DFT results

We ran r2SCAN with HSE06 band edges on Pr on Ce's site in CeSiO4 [I41/amd] (remark: further charges may be stable) and found that its full width at half maximum of the emission band at 300 K for electron capture at charge 0 is 0.55 eV.
We ran DFT-PBEsol on rhombohedral SrPbTe2 [R-3m] (remark: without LO-TO splitting) and found that its highest phonon wavenumber at q = 0 (without LO–TO splitting) is 125 cm⁻¹.
When rock-salt ZnO [Fm-3m] is calculated with DD-RSH-CAM with spin-orbit coupling, the calculated DD-RSH-CAM minimum direct gap minus fundamental gap is 0.88 eV.
When a neutral missing zirconium atom (site 2 of 5) in tetragonal Mg3HfZr12 [P4/mmm] (32-atom cell) is calculated with r2SCAN+D3(BJ)-ATM, the electronic density of states near the Fermi level (within about 0.4 eV) is 1.049 states/eV per atom.
When orthorhombic Cu2ZnGa [Pmmn] is calculated with DFT-r2SCAN, the absorption cross section per unit volume of a small sphere in water from 400 to 700 nm is 13 μm²/μm³ and the absorption cross section per unit volume of a small sphere in water from 700 to 1350 nm is 5.0 μm²/μm³.
When rhombohedral PtTe [R-3m] is calculated with rMGGAC, the electronic density of states near the Fermi level (within about 0.4 eV) is 0.425 states/eV per atom.
We ran r2SCAN+rVV10 on monoclinic K2CeSe3 [C2/m] and found that its average Bader charge of K is 0.80 e, its average Bader charge of Ce is 1.87 e and its average Bader charge of Se is -1.15 e.
When trigonal Fe2Si [P-3m1] is calculated with DFT (LDA), the mean atomic volume is 10 A^3/atom.
When rhombohedral MgNi2SbO6 [R3] is calculated with r2SCAN+U, the total magnetic moment per atom is 0.3 μB/atom.
When TaN (10-10) (P-62m) on top of cementite-type Cr3C (010) is calculated with r2SCAN+rVV10, the work of interfacial separation is 5.04 J/m², the shortest interatomic distance across the interface is 1.88 Å and the interfacial contact potential is -0.155 eV.
We ran r2SCAN shifted to the HSE06 gap on FeUSe3 [Cmcm] and found that its refractive index extrapolated to infinite wavelength is 3.53, its ε∞ is 12.5, its real part of the complex refractive index at 589 nm is 4.10, its double refraction at long wavelengths is 0.224, its birefringence at a wavelength of 589 nm is 0.644 and its photon energy at which the direct absorption coefficient reaches 1 μm⁻¹ is 1.42 eV.
When orthorhombic LiPuHfS4 [Imma] is calculated with DFT-r2SCAN, the energy above hull (E_hull) is 29 meV atom⁻¹, the cohesive energy Ec is 5.17 eV/atom, the ρ_calc is 5.53 g/cc and the formation enthalpy with spin-orbit coupling is -1.866 eV/atom.